Simulation summary

Formula  Space group  Functional  Result
Ag2SiSe3  P21/c  r2SCAN  stiffness coefficient c11 53.7 GPa; stiffness coefficient c12 26.5 GPa; stiffness coefficient c13 25.0 GPa; stiffness coefficient c22 59.9 GPa; stiffness coefficient c23 29.1 GPa; stiffness coefficient c33 52.2 GPa
ZnTe  P63mc  r2SCAN+rVV10 and r2SCAN  stiffness coefficient c11 88.4 GPa; stiffness coefficient c12 38.9 GPa; stiffness coefficient c13 29.3 GPa; stiffness coefficient c33 99.7 GPa; stiffness coefficient c44 21.5 GPa
Ba4Rh3O10  P2_1/c  r2SCAN  stiffness coefficient c44 43.3 GPa; stiffness coefficient c55 41.1 GPa; stiffness coefficient c66 47.4 GPa; stiffness coefficient c15 -1.3 GPa; stiffness coefficient c25 6.4 GPa; stiffness coefficient c35 -2.5 GPa
Mg10Si3O14(OH)4  Pnnm  r2SCAN  stiffness coefficient c44 92.6 GPa; stiffness coefficient c55 99.9 GPa; stiffness coefficient c66 92.3 GPa
CoPdSn4  P4/mmm  r2SCAN  stiffness coefficient c11 134 GPa; stiffness coefficient c12 68.8 GPa; stiffness coefficient c13 63.1 GPa; stiffness coefficient c33 136 GPa; stiffness coefficient c44 34.9 GPa; stiffness coefficient c66 43.2 GPa
KHC4O4Cl2  P1  r2SCAN  stiffness coefficient c24 0.3 GPa; stiffness coefficient c25 -5.7 GPa; stiffness coefficient c26 4.4 GPa; stiffness coefficient c34 2.2 GPa; stiffness coefficient c35 -1.5 GPa; stiffness coefficient c36 1.3 GPa
C10H14O5  P-1  r2SCAN+rVV10  stiffness coefficient c11 44.0 GPa; stiffness coefficient c12 10.4 GPa; stiffness coefficient c13 10.2 GPa; stiffness coefficient c22 27.8 GPa; stiffness coefficient c23 8.9 GPa; stiffness coefficient c33 14.6 GPa
Cu2FeSiS4  Pmn2_1  r2SCAN and HSE06  stiffness coefficient c11 137 GPa; stiffness coefficient c12 62.3 GPa; stiffness coefficient c13 53.5 GPa; stiffness coefficient c22 130 GPa; stiffness coefficient c23 54.0 GPa; stiffness coefficient c33 164 GPa
MgCr3(SO4)3(SeO4)3  P1  r2SCAN+U  stiffness coefficient c24 -7.6 GPa; stiffness coefficient c25 0.1 GPa; stiffness coefficient c26 -3.7 GPa; stiffness coefficient c34 -5.9 GPa; stiffness coefficient c35 -4.8 GPa; stiffness coefficient c36 -0.6 GPa
Ca2InNbO6  P21/c  r2SCAN  stiffness coefficient c11 256 GPa; stiffness coefficient c12 120 GPa; stiffness coefficient c13 99.0 GPa; stiffness coefficient c22 293 GPa; stiffness coefficient c23 103 GPa; stiffness coefficient c33 270 GPa
Zr6ZnC4  Cmcm  r2SCAN  stiffness coefficient c44 93.9 GPa; stiffness coefficient c55 124 GPa; stiffness coefficient c66 140 GPa
Ba2CoMnAl2F14  C2/c  r2SCAN+U  stiffness coefficient c44 29.2 GPa; stiffness coefficient c55 30.1 GPa; stiffness coefficient c66 31.2 GPa; stiffness coefficient c15 -6.5 GPa; stiffness coefficient c25 -3.0 GPa; stiffness coefficient c35 4.9 GPa
Li2Ti6O13  C2/m  r2SCAN  stiffness coefficient c46 -0.2 GPa
C2H3BF4LiN  P2_1/c  r2SCAN+rVV10  stiffness coefficient c44 9.6 GPa; stiffness coefficient c55 7.4 GPa; stiffness coefficient c66 9.0 GPa; stiffness coefficient c15 -0.4 GPa; stiffness coefficient c25 -3.2 GPa; stiffness coefficient c35 -0.2 GPa
AuTeO4  C2/m  r2SCAN  stiffness coefficient c44 87.7 GPa; stiffness coefficient c55 56.5 GPa; stiffness coefficient c66 32.1 GPa; stiffness coefficient c15 -0.5 GPa; stiffness coefficient c25 27.0 GPa; stiffness coefficient c35 35.8 GPa
SrCu(OH)4·H2O  P2/c  r2SCAN  stiffness coefficient c44 10.3 GPa; stiffness coefficient c55 18.9 GPa; stiffness coefficient c66 24.1 GPa; stiffness coefficient c15 -2.9 GPa; stiffness coefficient c25 1.5 GPa; stiffness coefficient c35 -2.3 GPa